| formula | space group | system | theory | remark | defect formation energy E_form of a closely spaced antisite pair [eV] |
|---|---|---|---|---|---|
| tetragonal PbCs | I41/acd | Cs_Pb–Pb_Cs double antisite, charge: 0 | r²SCAN | ends as another defect, in which an exchanged atom lies far from the site that it was given | 2.17 |
| tetragonal MgAs2 | I4122 | As_Mg–Mg_As double antisite, charge: 0 | r²SCAN | - | 2.66 |
| Heusler Co2MnSi | Fm-3m | Mn and Si on each other's sites, charge: 0 | r²SCAN | - | 1.25 |
| Ba3W2O9 | R-3m | Ba and W on each other's sites, charge: 0 | r²SCAN | ends as another defect, in which an exchanged atom lies far from the site that it was given | 6.78 |